{"compound": "Ni8La3Sr", "space_group": "R3m, no. 160", "method": "DFT (r2SCAN)", "energy above the convex hull [meV atom⁻¹]": 76, "cohesive energy (E_coh) [eV per atom]": 4.41, "electronic density of states at the Fermi level N(E_F) [per eV per atom]": 0.62, "Sommerfeld parameter γ from the bare DOS at E_F [mJ/(mol K²)]": 17.5, "ρ [g/cm^3]": 8.27}
{"compound": "AuCuSe3", "space_group": "Pnma, no. 62", "method": "DFT (r2SCAN)", "energy above the convex hull [meV atom⁻¹]": 56, "cohesive energy (E_coh) [eV per atom]": 3.06, "electronic density of states at the Fermi level N(E_F) [per eV per atom]": 0.33, "Sommerfeld parameter γ from the bare DOS at E_F [mJ/(mol K²)]": 3.90, "ρ [g/cm^3]": 7.17, "formation energy with SOC [eV per atom]": -0.084}